Simulation summary

Crystal & Symmetry & Functional & Remark & Result \\
\hline
LiYCoN$_2$ & #14 & r2SCAN meta-GGA & - & unit cell volume 226.8 Å³; number of formula units Z 4 \\
Ge$_2$BiSbTe$_5$ & #160 & DFT-LDA & - & volume of the conventional unit cell (hexagonal axes) 804.3 Å³; number of atoms in the cell 27; volume per atom 29.79 Å³ \\
Zr2Co12P7 & P-6 & r2SCAN meta-GGA & - & unit cell volume 239.8 Å³; number of atoms in the cell 21 \\
YAB (YAl$_3$(BO$_3$)$_4$) & #155 & r2SCAN meta-GGA & - & cell volume (hexagonal axes, Z = 3) 539.4 Å³; volume per atom 8.990 Å³ \\
Ba2AcNb7O17 & P2/m & r2SCAN meta-GGA & - & unit cell volume (54 atoms) 739.8 Å³ \\
Si3BP5 & P63/mmc & r²SCAN+rVV10 & - & unit cell volume (18 atoms) 305.1 Å³; volume per atom 16.95 Å³ \\
K6HCl3 & R3m & r²SCAN+rVV10 & - & volume of the unit cell (hexagonal axes, Z = 3) 1096 Å³ \\
BaGeS$_3$ & #14 & r2SCAN meta-GGA & - & volume of the unit cell 1097 Å³; number of atoms in the cell 40 \\
AlHBr & #71 & r2SCAN meta-GGA & doubtful: it relaxed to a cell whose proportions differ from the given one's by over 8% & cell volume V (12 atoms) 336.3 Å³ \\
TiW$_2$TaC$_4$ & #10 & DFT (PBEsol) & - & conventional cell volume 82.44 Å³; number of formula units Z 1; volume per atom 10.31 Å³ \\
LaRuRhAs$_2$ & #119 & HSE06 hybrid DFT & - & unit-cell volume (10 atoms) 189.0 Å³; volume per atom 18.90 Å³ \\
Ga$_4$P$_2$AsSb & #8 & GFN1-xTB (tight binding) & - & unit cell volume (16 atoms) 388.8 Å³ \\
Mn$_2$Zr$_3$SiSn$_3$ & #193 & DFT (PBE) & - & conventional cell volume 356.4 Å³; number of formula units Z 2 \\
CeTi$_2$O$_6$ & #162 & SevenNet-l3i5 (machine-learned potential) & - & unit-cell volume 111.4 Å³; number of formula units Z 1 \\
Ba3In6Al6Si6O32F2 & P-1 & r2SCAN meta-GGA & - & unit cell volume (55 atoms) 766.1 Å³ \\
Ba2ZnAl & Imm2 & HSE06 hybrid DFT & - & cell volume 266.0 Å³; number of atoms in the cell 8 \\
KI & #225 & DFT (PBE) & - & unit cell volume 371.2 Å³; number of atoms in the cell 8; volume per atom 46.40 Å³ \\
Ta$_2$AsP & #44 & BLYP & - & volume of the unit cell 140.8 Å³; number of formula units Z 2; volume per atom 17.60 Å³ \\
Sc$_2$AlB$_3$N$_6$ & #156 & r²SCAN+D3(BJ) & - & cell volume (Z = 1) 127.2 Å³ \\
SnNb$_6$S$_8$ & #147 & r2SCAN meta-GGA & - & unit cell volume (15 atoms) 272.2 Å³; volume per atom 18.15 Å³ \\
Sr$_2$NdTaO$_6$ & #14 & r2SCAN meta-GGA & - & cell volume V 295.8 Å³; number of atoms in the cell 20 \\
MgBeSi$_2$As$_4$ & #82 & HSE06 hybrid DFT & - & unit cell volume 338.1 Å³; number of formula units Z 2 \\
MgHg$_2$ZnSe$_4$ & #111 & r2SCAN meta-GGA & - & unit cell volume 214.9 Å³; number of atoms in the cell 8; volume per atom 26.87 Å³ \\
AuVI$_6$ & #12 & r²SCAN+U+rVV10 & - & cell volume V (Z = 2) 566.6 Å³ \\
TlI$_3$ & #12 & r²SCAN+rVV10 & - & volume of the unit cell (Z = 4) 666.7 Å³ \\
Y2Ag2Mg3 & C2/m & PET-MAD-S 1.6 (machine-learned potential) & - & volume of the unit cell (14 atoms) 328.6 Å³ \\
Al$_5$P$_2$As$_3$ & #44 & DFT (PBEsol) & - & cell volume 438.0 Å³; number of atoms in the cell 20; volume per atom 21.90 Å³ \\
HfTaNbWC$_4$ & #8 & PET-OMat-S (machine-learned potential) & - & unit cell volume (Z = 2) 181.6 Å³; volume per atom 11.35 Å³ \\
AlN & #187 & rVV10 & - & unit cell volume 51.47 Å³; number of formula units Z 2 \\
LaCu$_5$Si$_3$ & #63 & r2SCAN meta-GGA & - & unit cell volume (Z = 4) 545.8 Å³ \\
skutterudite RhSb$_3$ & - & RPBE & - & conventional cell volume (Z = 8) 841.3 Å³; volume per atom 26.29 Å³ \\
Y$_4$Cu$_3$Zn & #47 & r2SCAN meta-GGA & - & cell volume (8 atoms) 169.6 Å³ \\